Calculated properties

Formula & Space group & Case & Functional & Seebeck coefficient at 900 K (doping 1e+18 per cm³) [μV/K] & Seebeck coefficient at 900 K (doping 1e+19 per cm³) [μV/K] & Seebeck coefficient at 900 K (doping 1e+20 per cm³) [μV/K] & Seebeck coefficient at 900 K (doping 1e+21 per cm³) [μV/K] \\
\hline
As₄CdSi₂Zn & I4̄ & conduction electrons & HSE06 with spin–orbit coupling & -588 & -399 & -245 & -118 \\
LaIrGe3 & I4mm & electrons & HSE06 with spin–orbit coupling & 2 & 2 & 2 & 0 \\